Computed values

- Pb$_5$Bi$_2$Se$_2$S$_6$ [P$\bar{3}$m1, trigonal]: r²SCAN+rVV10 6s orbital population per Pb atom (occupied states) 1.9, band center ε_6s − E$_{VBM}$ of occupied Pb states -7.33 eV, 6p orbital population per Pb atom (occupied states) 1.5, 6s orbital population per Bi atom (occupied states) 2.0, band center ε_6s − E$_{VBM}$ of occupied Bi states -10.56 eV, 6p orbital population per Bi atom (occupied states) 2.3
- PbO [P63mc]: r²SCAN+rVV10 6s orbital population per Pb atom (occupied states) 1.7, band center ε_6s − E$_{VBM}$ of occupied Pb states -6.27 eV, 6p orbital population per Pb atom (occupied states) 1.2, band center ε_6p − E$_{VBM}$ of occupied Pb states -2.80 eV, 2p orbital population per O atom (occupied states) 4.9, band center ε_2p − E$_{VBM}$ of occupied O states -2.58 eV
- Cs$_2$KCu$_2$Cl$_6$ [C2/m, monoclinic]: r²SCAN+U+rVV10 3p orbital population per Cl atom (occupied states) 5.7, mean energy of the filled chlorine 3p states measured from the Fermi level -2.58 eV
- Sr$_2$NBr [R$\bar{3}$m, rhombohedral]: r2SCAN 2p orbital population per N atom (occupied states) 4.9, band center ε_2p − E$_{VBM}$ of occupied N states -0.31 eV, 4p orbital population per Br atom (occupied states) 5.7, band center ε_4p − E$_{VBM}$ of occupied Br states -4.17 eV
- LaAg$_6$Al$_2$ [P4/mmm, tetragonal]: r2SCAN 3p orbital population per Al atom (occupied states) 2.5, mean energy of the filled aluminum 3p states measured from the Fermi level -2.42 eV
- K$_2$NaAgF$_6$ [Fm$\bar{3}$m, cubic]: r2SCAN 3p orbital population per K atom (occupied states) 6.0, band center ε_3p − E$_{VBM}$ of occupied K states -10.95 eV, 4d orbital population per Ag atom (occupied states) 8.9, band center ε_4d − E$_{VBM}$ of occupied Ag states -3.69 eV, 2p orbital population per F atom (occupied states) 5.7, band center ε_2p − E$_{VBM}$ of occupied F states -2.33 eV
- Ag$_3$In$_4$ [P6/mmm, hexagonal]: r2SCAN 4d orbital population per Ag atom (occupied states) 9.8, mean energy of the filled silver 4d states measured from the Fermi level -5.14 eV, 5s orbital population per In atom (occupied states) 1.3, mean energy of the filled indium 5s states measured from the Fermi level -5.12 eV, 5p orbital population per In atom (occupied states) 2.0, mean energy of the filled indium 5p states measured from the Fermi level -3.66 eV
- Ba$_2$RhGa$_7$ [P$\bar{4}$m2, tetragonal]: r2SCAN 5p orbital population per Ba atom (occupied states) 5.9, mean energy of the filled barium 5p states measured from the Fermi level -13.53 eV, 4d orbital population per Rh atom (occupied states) 8.6, mean energy of the filled rhodium 4d states measured from the Fermi level -1.98 eV, 4s orbital population per Ga atom (occupied states) 1.1, mean energy of the filled gallium 4s states measured from the Fermi level -6.45 eV
- ZrRuGa [P-62m]: r2SCAN 4p orbital population per Ga atom (occupied states) 2.2, mean energy of the filled gallium 4p states measured from the Fermi level -2.84 eV
- GeAsP [P1, triclinic]: r²SCAN+rVV10 4p orbital population per As atom (occupied states) 3.3, band center ε_4p − E$_{VBM}$ of occupied As states -3.66 eV, 3p orbital population per P atom (occupied states) 3.3, band center ε_3p − E$_{VBM}$ of occupied P states -4.51 eV
- KAg(NO$_3$)$_4$ [P2$_1$/c, monoclinic]: r2SCAN 3p orbital population per K atom (occupied states) 6.0, band center ε_3p − E$_{VBM}$ of occupied K states -10.85 eV, 4d orbital population per Ag atom (occupied states) 9.2, band center ε_4d − E$_{VBM}$ of occupied Ag states -3.53 eV, 2p orbital population per N atom (occupied states) 1.8, band center ε_2p − E$_{VBM}$ of occupied N states -7.61 eV
- C13H10Cl2N2O [P-1]: r²SCAN+rVV10 2p orbital population per C atom (occupied states) 2.6, band center ε_2p − E$_{VBM}$ of occupied C states -5.06 eV, 1s orbital population per H atom (occupied states) 0.6, band center ε_1s − E$_{VBM}$ of occupied H states -5.20 eV, 2p orbital population per O atom (occupied states) 4.6, band center ε_2p − E$_{VBM}$ of occupied O states -3.55 eV
- C6H10N8O12Sr [C2/c]: r²SCAN+rVV10 1s orbital population per H atom (occupied states) 0.4, band center ε_1s − E$_{VBM}$ of occupied H states -6.68 eV
- La$_2$Ir$_3$PdAl$_4$ [P$\bar{4}$m2, tetragonal]: r2SCAN 5d orbital population per La atom (occupied states) 2.0, mean energy of the filled lanthanum 5d states measured from the Fermi level -2.93 eV, 4f orbital population per La atom (occupied states) 0.2, mean energy of the filled lanthanum 4f states measured from the Fermi level -2.15 eV, 5d orbital population per Ir atom (occupied states) 8.2, mean energy of the filled iridium 5d states measured from the Fermi level -2.82 eV
- VPtSi [Pnma, orthorhombic]: r2SCAN 3d orbital population per V atom (occupied states) 3.9, band center ε_3d − E$_{VBM}$ of occupied V states -1.75 eV, 5d orbital population per Pt atom (occupied states) 8.9, band center ε_5d − E$_{VBM}$ of occupied Pt states -4.93 eV, 3p orbital population per Si atom (occupied states) 3.1, band center ε_3p − E$_{VBM}$ of occupied Si states -4.62 eV
- Sr$_2$Ni$_{12}$Ge$_7$ [P$\bar{6}$, hexagonal]: r2SCAN 3d orbital population per Ni atom (occupied states) 8.9, mean energy of the filled nickel 3d states measured from the Fermi level -1.99 eV, 4s orbital population per Ge atom (occupied states) 1.5, mean energy of the filled germanium 4s states measured from the Fermi level -9.35 eV, 4p orbital population per Ge atom (occupied states) 3.2, mean energy of the filled germanium 4p states measured from the Fermi level -3.80 eV